Simulation summary

monoclinic RaPbDyTaO6 (space group P2_1/c, monoclinic) by r2SCAN meta-GGA -> modulus of rigidity (G) 66 GPa, elastic modulus 170 GPa
cubic RhAgCdSi (space group F-43m, cubic) by r2SCAN meta-GGA -> ΔEf 0.04 eV atom⁻¹